Calculated properties

[r²SCAN] monoclinic Mg8ZnGa2 [C2/m]: bare intraband plasma frequency ħω_p = 5.50 eV, minimum unscreened plasma energy over polarizations = 5.12 eV, energy of the lowest-lying plasmon = 11.97 eV, LSPR quality factor −ε′/ε″ (λ = 633 nm) = 0.69, solar absorptance at zero transmittance = 24 %, visible light transmittance of a 10 nm film = 12 %
[HSE06] tetragonal Mg2ScCu [I4/mmm]: mean atomic volume = 19.9 Å3/atom
[PBEsol] (012)-oriented orthorhombic Ti4Al surface [Imma]: γ_surf = 2.07 J/m^2
[r²SCAN] tetragonal Y2Pt4Ga3Al [P-4m2]: λ_dip (reflectance) = 420 nm, dip reflectivity R_dip = 34 %
[r²SCAN] Co0.83B0.17 glass (remark: a learned potential made the glass; some cells are partly ordered): harmonic heat capacity at 100 K = 0.226 J g⁻¹ K⁻¹, harmonic heat capacity at 150 K = 0.319 J g⁻¹ K⁻¹, harmonic heat capacity at 200 K = 0.373 J g⁻¹ K⁻¹, harmonic heat capacity at 250 K = 0.407 J g⁻¹ K⁻¹, harmonic heat capacity at room temperature = 0.428 J g⁻¹ K⁻¹, harmonic heat capacity at 400 K = 0.453 J g⁻¹ K⁻¹
[r²SCAN] monoclinic Ti4Ta2C5 [C2/m]: ρ = 8.09 g/cm^3, signed distance to the hull of all other phases (positive above) = -25 meV/atom, cohesive energy of the solid = 7.57 eV/atom, electronic DOS g(EF) = 0.32 per eV per atom
[PBEsol] Ra2AuInO4 [P4/mmm]: lowest zone-centre optic mode frequency (negative when imaginary) = 57.10 cm⁻¹
[r²SCAN] Cu2NbAl [P4/mmm] (remark: metallic, and in good metals electrons carry most of the heat): Pugh's ratio B/G = 2.66, longitudinal acoustic velocity = 5.70 km/s, transverse wave speed cT = 2.85 km/s, average sound velocity = 3.20 km/s, Debye temperature = 397 K, minimum lattice thermal conductivity κ_min = 1.1 W/(m·K)
[r2SCAN+rVV10] triclinic C6H7ClINO4 [P-1]: zz component of the N electric-field-gradient tensor in its principal axis system = 1.80 ×10²¹ V/m², EFG asymmetry parameter η at the N site = 0.30, magnitude of the N quadrupole coupling constant = 0.890 MHz, position of the highest-frequency peak in the nitrogen NQR spectrum = 0.734 MHz, zz component of the I electric-field-gradient tensor in its principal axis system = 110 ×10²¹ V/m², EFG asymmetry parameter η at the I site = 0.08
[a dielectric-dependent hybrid with spin–orbit coupling] LaScO3/SrTiO3 heterojunction on GdScO3(001): barrier height for holes going from LaScO3 to SrTiO3 = -0.264 eV, computed band gap Eg of LaScO3 = 6.21 eV, computed band gap Eg of SrTiO3 = 3.40 eV
[r²SCAN] cubic HfNi4Ag [F-43m]: electronic density of states at the Fermi level N(EF) = 0.62 per eV per atom
[r2SCAN+U] Ag2Ni2F7 [Fd-3m] (remark: metallic, and in good metals electrons carry most of the heat): Pugh's ratio B/G = 3.36, longitudinal acoustic velocity = 5.06 km/s, transverse wave speed cT = 2.33 km/s, average sound velocity = 2.63 km/s, Debye temperature = 338 K, minimum lattice thermal conductivity κ_min = 1.0 W/(m·K)
[r²SCAN] ZrNbIn2 [P4/mmm]: reflectance (λ = 450 nm) = 44 %, reflectance (λ = 550 nm) = 45 %, reflectance (λ = 633 nm) = 49 %, reflectance (λ = 650 nm) = 49 %
[r²SCAN] cubic Sc3NbO [Pm-3m]: lattice constant a = 4.425 Å
[r2SCAN+U] triclinic vanadium(IV) oxide [P1]: E_VBM − E_VBM(opposite spin) = 1.77 eV, opposite-spin conduction band edge above the CBM = 0.93 eV
[PET-OMat-S (machine-learned potential)] MnPd5P [P4/mmm]: lowest zone-centre optic mode frequency (negative when imaginary) = 82.29 cm⁻¹
[r2SCAN+rVV10] tetragonal SnO(001) with a hexagonal Zr5Al3C(10-10) overlayer (remark: this method failed a lab check: work of separation): separation work = 1.05 J/m^2
[r2SCAN+rVV10] AsTe3 [Cmmm]: zz component of the As electric-field-gradient tensor in its principal axis system = -1.00 ×10²¹ V/m², EFG asymmetry parameter η at the As site = 0.36, magnitude of the As quadrupole coupling constant = 7.49 MHz, position of the highest-frequency peak in the arsenic NQR spectrum = 3.82 MHz
[r²SCAN] CaAl4O7 [C2/c], at 600 K: phonon frequency below which 50% of the heat is carried = 86 cm⁻¹, phonon frequency below which 90% of the heat is carried = 438 cm⁻¹
[r²SCAN] tetragonal Zr5Rh4Cu [P4/mmm]: λ_dip (reflectance) = 470 nm, dip reflectivity R_dip = 30 %
[vdW-DF3-opt1] MgCu2SbS4 [I-42m]: N(E) within ~0.2 eV of EF = 0.415 states/eV per atom
[r²SCAN] hexagonal samarium(III) phosphate [P6_422]: ⟨q_Bader⟩(Sm) = 2.34 e, ⟨q_Bader⟩(P) = 3.88 e, ⟨q_Bader⟩(O) = -1.56 e
[r2SCAN with HSE06 band edges] orthorhombic CaSc2S4 [Pnma], point defect Ca_{i}, in the growth that favours it most (remark: further charges may be stable): midgap formation energy = 2.58 eV
[vdW-DF2] orthorhombic Ti4N3 [Cmmm], point defect W_{Ti} (5-fold site), 1 in 16 (remark: doubtful: it includes the strain energy of another functional's geometry): energy of substitution = 2.95 eV
[r2SCAN with spin–orbit coupling] La3BiO4Se3 [Amm2]: undoped electrical conductivity over relaxation time at 900 K = 0.00086 ×10¹⁸ per Ω m s
[RPBE] (010)-oriented orthorhombic Mn5B6 surface [Cmmm], slab: large: RPBE ΔE_ads(*H) = -0.03 eV, ΔE_CH3* (RPBE) = 0.84 eV, ΔE(*H) − ΔE(*CH3) (GGA-RPBE) = -0.86 eV
[r2SCAN+U] trigonal Na2U(PO4)2 [P-3]: mean Bader basin volume V_Bader of Na = 9.4 Å^3, mean Bader basin volume V_Bader of U = 17.2 Å^3, mean Bader basin volume V_Bader of P = 2.8 Å^3, mean Bader basin volume V_Bader of O = 17.3 Å^3
[r2SCAN with HSE06 band edges] orthorhombic BT4 [Pmmn], point defect C_{O}, site 2b at 0.25 0.75 0.16 (remark: further charges may be stable): zero-phonon line energy E_ZPL for capture of a hole by the defect with charge -2 = 2.87 eV, Franck-Condon shift dFC for capture of a hole by a center of charge -2 = 0.81 eV, mean phonon energy of the q → q + 1 hole-capture transition with q = -2 = 74 meV, lower limit on the Huang–Rhys factor for hole capture by a center of charge -2 = 10.9, crossing-point barrier for nonradiative multiphonon hole capture by the center in charge state -2 = 1.32 eV, peak photon energy emitted if hole capture by the -2 charge state is radiative = 2.06 eV
[r2SCAN+rVV10] monoclinic BiI2Br [C2/m], at 300 K: a-axis κph within one 100 nm crystallite = 0.53 W/(m·K), b-axis lattice thermal conductivity of a single 100 nm grain = 0.46 W/(m·K), intragranular κ_lat along the c axis (grain size 100 nm) = 0.31 W/(m·K)
[r²SCAN] monoclinic Rb2PtF8 [C2/m]: hull distance = 41 meV/atom, cohesive energy of the solid = 3.22 eV/atom, ρ = 3.87 g/cm^3, ΔHf (incl. SOC) = -1.956 eV/atom
[r²SCAN] orthorhombic La3B2N4 [Immm]: square root of the per-axis mean-square displacement (MSD) of La at 298 K = 0.066 Å, square root of the per-axis mean-square displacement (MSD) of B at 298 K = 0.069 Å, square root of the per-axis mean-square displacement (MSD) of N at 298 K = 0.077 Å
[r²SCAN] orthorhombic TaVCo [Amm2]: absolute local spin moment on Ta including SOC = 0.12 Bohr magnetons